Calculated properties

According to r²SCAN, Hf2NbPt in Fm-3m has an intrinsic resistivity at 300 K of 34.2 μΩ cm. At the GGA-PBEsol level, NbO in Pm-3m, cubic (uniaxial strain ∥ [111]: +1%) shows an intrinsic resistivity at 300 K of 15.0 μΩ cm. When unstrained NbO (NaCl type, Pm-3m) is measured, the resistivity is 13 μΩ cm (300 K).